compound; symmetry; method; remark; total spin moment [μB/formula unit]
YOsH₆; I4̄m2, #119; r2SCAN meta-GGA; the magnetic order is undecided; 1.00
HfZr₄O; Cc, #9; r2SCAN meta-GGA; -; 0.00
NaDyTe₂; R3̄m, #166; r2SCAN+rVV10; 4f moments left out; 0.00
BaRe₂O₈; R3̄, #148; r2SCAN meta-GGA; -; 0.00